DFT results

| Crystal | Symmetry | Case | Theory | Remark | Result | measured |
|---|---|---|---|---|---|---|
| Ni4NdB | Imma | - | r2SCAN | 4f moments left out | total magnetic moment per atom 0.00 μB per atom | Ni4NdB (phase not stated): saturation moment per atom 0.35 μB |
| Bi5In5Ca2 | C2/m | - | r2SCAN+rVV10 | - | calculated energy gap including spin-orbit interaction 0.00 eV | - |
| BaNaP | P-62m | - | r2SCAN+rVV10 | - | mh (∥ ab) 0.96 m₀; hole mass parallel to the c-axis 0.21 m₀ | - |
| LaAuZn2 | Cmcm | - | HSE06 | doubtful: it includes the strain energy of another functional's geometry | formation energy -0.56 eV per atom | - |
| amorphous Sn10Si5S85 | - | - | r2SCAN+rVV10 | a learned potential made the glass; this method failed its lab check; its conductivities tend to be low | κAF(300 K) 0.168 W m-1 K-1; thermal diffusivity α at 300 K 0.123 mm²/s | - |
| BaCaInN | Cmcm | - | r2SCAN+rVV10 | - | Ba 5d PDOS at EF (states/eV/Ba atom) 0.25; Ca 3d PDOS at EF (states/eV/Ca atom) 0.051; In 5s PDOS at EF (states/eV/In atom) 0.014; In 5p PDOS at EF (states/eV/In atom) 0.78; N 2p PDOS at EF (states/eV/N atom) 0.17 | - |
| Li4Sr3P4 | Immm | - | HSE06 | - | calculated E_gap 0.79 eV | - |
| pyrochlore Sn2Tm2O7 | - | for T = 300 K | r2SCAN | - | heat-carrier mean free path (median) 23 nm; median speed of heat-carrying phonons 3.2 km/s; median phonon lifetime (heat-carrying modes) 6.8 ps | - |
| Mg2SiO4 | P-3m1 | - | r2SCAN | - | one-dimensional rms displacement of Mg atoms at 0 K 0.051 Å; one-dimensional rms displacement of Si atoms at 0 K 0.040 Å; one-dimensional rms displacement of O atoms at 0 K 0.052 Å | - |
| NiMnP4 | P2/m | - | r2SCAN | - | electric field gradient (EFG) Vzz at manganese nuclei 9.58 ×10²¹ V/m²; EFG asymmetry parameter η at the Mn site 0.79; Mn quadrupolar coupling magnitude 76.5 MHz; highest zero-field quadrupole resonance frequency of the Mn nuclei 20.9 MHz; electric field gradient (EFG) Vzz at nickel nuclei -2.23 ×10²¹ V/m²; EFG asymmetry parameter η at the Ni site 0.37 | - |
| Bi2ScS4Cl | C2/m | - | PBEsol | doubtful: it relaxed to a cell whose proportions differ from the given one's by over 8% | softest optical mode frequency at q = 0 (negative if unstable) 41.70 1/cm | - |
| Cd2OTe | I-42d | - | HSE06+SOC | - | intrinsic electrical conductivity divided by the relaxation time at 300 K 0.0010 ×10¹⁸ per Ω m s; intrinsic electrical conductivity divided by the relaxation time at 600 K 0.15 ×10¹⁸ per Ω m s; intrinsic electrical conductivity divided by the relaxation time at 900 K 0.90 ×10¹⁸ per Ω m s | - |
| GaVTi2(210) | Fm-3m | - | r2SCAN | - | γ_surf 2.00 J m-2 | - |
| Pt5YSb | P4/mmm | - | HSE06 | - | calculated E_gap 0.00 eV | - |
| MoLuO4 | C2/c | - | r2SCAN+rVV10 | - | formation energy -2.95 eV per atom | - |
| wurtzite AlN | - | Al-on-N antisite | r2SCAN with HSE06 band edges | - | unpaired electron number in the q = +4 state 0.00; unpaired electron number in the q = +2 state 0.00; unpaired electron number in the q = +1 state 3; unpaired electron number in the q = 0 state 2; unpaired electron number in the q = -1 state 1; unpaired electron number in the q = -2 state 0.00 | - |
| ReBa2LiN4(100) | P2_1/m | 2 N termination above Ba, from the bulk band edges | r2SCAN | - | surface ionization energy 4.49 eV | - |
| Tl2PbOsO6 | R-3 | - | HSE06 | - | calculated direct gap Eg^dir 0.86 eV; calculated energy gap including spin-orbit interaction 0.41 eV; calculated lowest direct bandgap including spin-orbit interaction 0.77 eV | - |
| CaSiOx glass (Ca:Si = 50:50) | - | - | r2SCAN+rVV10 | a learned potential made the glass | harmonic lattice specific heat CV at 500 K 0.901 kJ/(kg K); harmonic lattice specific heat CV at 600 K 0.945 kJ/(kg K) | - |
| bixbyite In2O3 | Ia-3 | - | r2SCAN | - | lattice constant a 10.16 Å; density 7.037 g/cc; mean nearest-neighbour distance 2.140 Å; shortest O–X distance (X in the first shell) 2.136 Å; longest O bond length in the first coordination shell 2.228 Å | a = 10.1 Å (cubic, 300 K), density 7.179 g/cm³ (D5_3) |
| In2SbP | I-42d | (110) surface | r2SCAN+rVV10 | - | surface electron affinity (semilocal DFT) 4.27 eV; surface IE (semilocal DFT) 4.96 eV | - |
| AlGaCo2 | Fm-3m | - | LDA | without LO-TO splitting | highest phonon wavenumber at q = 0 (without LO–TO splitting) 348 1/cm | - |
| Zn2BaSi2 | I4/mmm | - | r2SCAN | - | real part of the relative permittivity at 633 nm 10; imaginary dielectric function ε2(633 nm) 22 | - |
| MgLi2GeO4 | Pmn2_1 | - | r2SCAN | - | Ge 4s orbital occupancy per atom 0.5; Ge 4s-band center vs. VBM (occupied states) -5.91 eV; Ge 4p orbital occupancy per atom 1.0; Ge 4p-band center vs. VBM (occupied states) -3.17 eV; O 2p orbital occupancy per atom 5.3; O 2p-band center vs. VBM (occupied states) -1.47 eV | - |